First-principles data

According to r²SCAN+D3(BJ), Bi<sub>4</sub>Cu<sub>2</sub>Ba [Cmmm] ((010) plane strained biaxially by +1.6%) has a longest distance from Cu to its first shell of neighbours of 2.560 Å and a strain normal to the (010) plane of -1.549 %.